{"formula": "intermetallic TaGa2", "sg": "No. 63", "xc": "r²SCAN, for the best-conducting or the mean polarisation", "remark": "above a zero of ε1 at 1.77 eV that is too damped to count", "lowest plasmon resonance energy (max-conductivity or avg. polarization) [eV]": 16.98}
{"formula": "Sc3Co2Ge3 (scandium cobalt germanide)", "sg": "No. 63", "xc": "r²SCAN, for the best-conducting or the mean polarisation", "remark": "above a zero of ε1 at 0.45 eV that is too damped to count", "lowest plasmon resonance energy (max-conductivity or avg. polarization) [eV]": 16.97}